Computed values

Compound	Space group	System	measured	Theory	Remark	Result
PtB	P-3m1	-	-	r2SCAN meta-GGA	-	plasma frequency 3.32 eV; rms Fermi velocity 7.40 ×10⁵ m/s; resistivity times mean free path 35.0 ×10⁻¹⁶ Ω m²; lowest plasma frequency 2.03 eV; highest plasma frequency 3.80 eV; resistivity times mean free path along best axis 26.6 ×10⁻¹⁶ Ω m²
Zr3Fe2Si3	Cmcm	-	-	r2SCAN meta-GGA	-	net magnetic moment 0.0 μB per atom
Co1 Mn1 Te2	P-4m2	-	-	r2SCAN+rVV10	-	states at the Fermi level per eV per atom of its element (Co 3d) 0.61; states at the Fermi level per eV per atom of its element (Mn 3d) 0.17; states at the Fermi level per eV per atom of its element (Te 5s) 0.003; states at the Fermi level per eV per atom of its element (Te 5p) 0.25
Al1 Co1 Fe3	Cm	-	-	r2SCAN meta-GGA	-	bulk modulus 158 GPa
Mg1 Pd1 Si2 Sr1	I-4m2	-	-	r2SCAN meta-GGA	-	elastic constant (C11) 132 GPa; elastic constant (C12) 46.4 GPa; elastic constant (C13) 52.9 GPa; elastic constant (C33) 156 GPa; elastic constant (C44) 59.6 GPa; elastic constant (C66) 47.9 GPa
SnB4O7 (tin tetraborate)	Pmn21	Be at the B position, Wyckoff 4b, (x, y, z) = (0.25, 0.82, 0.91)	-	r2SCAN with HSE06 band edges	further charges may be stable	zero phonon line (electron capture at charge 0) 3.78 eV; relaxation energy (electron capture at charge 0) 1.15 eV; mean phonon energy (electron capture at charge 0) 86 meV; lower bound on the Huang Rhys factor (electron capture at charge 0) 13.4; classical barrier to nonradiative capture (electron capture at charge 0) 1.51 eV; emission peak if radiative (electron capture at charge 0) 2.63 eV
O9 Pa3 Pu2	I-4m2	-	-	r2SCAN meta-GGA	-	sizes of spin moments (with spin-orbit coupling, Pa) 0.27 μB; sizes of spin moments (with spin-orbit coupling, Pu) 4.31 μB; net spin moment (with spin-orbit coupling) 11.69 μB per formula unit
L12 ZrPt3	Pm-3m	-	a = 3.99 Å	r2SCAN meta-GGA	-	lattice constant a 4.022 Å; density 17.26 g/cm³; mean distance to the nearest neighbour 2.844 Å
Bi1 Ca1 Se4 Y1	P2/m	-	-	r2SCAN+rVV10	-	rms displacement along one axis at 298 K (Ca) 0.103 Å; rms displacement along one axis at 298 K (Y) 0.092 Å; rms displacement along one axis at 298 K (Bi) 0.105 Å; rms displacement along one axis at 298 K (Se) 0.098 Å
Cu2O3	Ia-3	-	-	r2SCAN meta-GGA	-	states at the Fermi level 0.47 per eV per atom
Ir2 La1 Ti2	I4/mmm	-	-	PET-MAD-S 1.6 (machine-learned potential)	-	lowest optical phonon at the zone centre (negative if imaginary) 72.99 cm⁻¹
hexagonal diamond Si	P63/mmc	-	-	r2SCAN with spin–orbit coupling	The undoped crystal's own electrons and holes change the coefficient by 10 μV/K or more up to 10¹⁸ per cm³ at 600 K and up to 10¹⁹ at 900 K, and the second set's often at heavier doping and lower temperature too. Those values, of which some even have their sign reversed, hang on the gap, and on giving electrons and holes the same relaxation time. r2SCAN usually makes a gap too narrow. HSE06 gives these bands a gap of 0.95 eV	undoped conductivity over relaxation time (300 K) 2.6e-05 ×10¹⁸ per Ω m s; undoped conductivity over relaxation time (600 K) 0.026 ×10¹⁸ per Ω m s; undoped conductivity over relaxation time (900 K) 0.35 ×10¹⁸ per Ω m s